Simulation summary

At the DFT-r2SCAN level, Li2Pd5P3 in C2/c shows a theoretical bandgap energy of 0.00 eV.

At the LMBJ level, Cs$_{5}$AgCl$_{4}$ in #139 (-1.6% uniaxial strain along [001]) shows a theoretical bandgap energy of 1.65 eV.

At the HISS+SOC level, V$_{5}$Pb in #65 shows a theoretical bandgap energy of 0.00 eV.

According to DFT-r2SCAN, D022 hafnium trialuminide in #139 has a theoretical bandgap energy of 0.00 eV.

According to DFT-HSE06, caesium telluride (Cs$_{2}$Te) in #194 has a theoretical bandgap energy of 2.61 eV. Measurements on Cs2Te (Pnma) find a band gap of 3.3 eV.

At the DFT-HSE06 level, AgCoTeO$_{6}$ in #9 shows a theoretical bandgap energy of 1.68 eV.

According to GW (G0W0@r2SCAN), TlTmSe2 in R-3m (remark: 4f levels left out) has a theoretical bandgap energy of 2.09 eV.

According to DFT-HSE06, YScGe$_{2}$O$_{7}$ in #5 has a theoretical bandgap energy of 5.95 eV.

At the sX-LDA level, Bi$_{3}$SbO$_{2}$S$_{4}$ in #8 (at 4.5 GPa) shows a theoretical bandgap energy of 1.35 eV.

At the r2SCAN0 level, Cu2MnSiS3Se in Cm (at 2.5 GPa) shows a theoretical bandgap energy of 3.46 eV.

At the DFT-HSE06 level, ScAgSn in #189 shows a theoretical bandgap energy of 0.00 eV.

At the DFT-r2SCAN level, NaB$_{6}$C in #38 (+1% biaxial strain in the (001) plane) shows a theoretical bandgap energy of 1.67 eV.

At the DFT-HSE06 level, ZnZrNb$_{2}$O$_{8}$ in #3 shows a theoretical bandgap energy of 4.85 eV.

At the DFT-HSE06 level, Pb2LaUS6 in R3 shows a theoretical bandgap energy of 2.21 eV.

According to DFT-HSE06, DyTlSe$_{2}$ in #166 (remark: doubtful: the run may have ended in a false, metastable or unconverged electronic or spin state) has a theoretical bandgap energy of 0.00 eV.

According to vdW-DF3-opt1, MgZn4S3Te2 in I-4m2 has a theoretical bandgap energy of 1.18 eV.

According to DFT-HSE06, KLiNpF$_{6}$ in #163 has a theoretical bandgap energy of 4.21 eV.

According to r2SCAN+rVV10, AgCu2SbO4 in P-1 has a theoretical bandgap energy of 0.00 eV.

At the DFT-HSE06 level, In$_{2}$SbBi in #115 shows a theoretical bandgap energy of 0.00 eV.

According to r2SCANh, Ag$_{3}$TaSe$_{2}$Te$_{2}$ in #35 has a theoretical bandgap energy of 2.04 eV.

At the HSE06+D3 level, Fe2HfSe4 in C2/c shows a theoretical bandgap energy of 1.23 eV.

According to rVV10, Te4Sb3AsBr4 in Cm has a theoretical bandgap energy of 0.63 eV.

At the DFT-r2SCAN level, HgTe in P3221 shows a theoretical bandgap energy of 0.96 eV. Experiment gives HgTe (zincblende, F-43m) a band gap of 0.0 eV (298 K, zero-gap, direct).

At the DFT-r2SCAN level, CuAu-ordered GaAlAs$_{2}$ in #115 shows a theoretical bandgap energy of 1.47 eV.

At the DFT-PBEsol level, Ti$_{2}$TaC in #194 (at 20 GPa) shows a theoretical bandgap energy of 0.00 eV.

According to r2SCAN+U, Li$_{7}$Mn$_{20}$O$_{40}$ in #1 has a theoretical bandgap energy of 0.41 eV.

According to r2SCAN+SOC, TiTaSi in I4/mmm has a theoretical bandgap energy of 0.00 eV.

According to DFT-HSE06, PtBaO3 in Pnma has a theoretical bandgap energy of 3.80 eV.

According to DFT-HSE06, Ni$_{6}$SnTe$_{2}$ in #107 has a theoretical bandgap energy of 0.00 eV.

According to WC, NbNi$_{3}$ in #194 has a theoretical bandgap energy of 0.00 eV.

At the DFT-HSE06 level, AsPSe$_{3}$ in #46 shows a theoretical bandgap energy of 1.94 eV.

At the DFT-r2SCAN level, BaLa$_{2}$Ni in #160 shows a theoretical bandgap energy of 0.00 eV.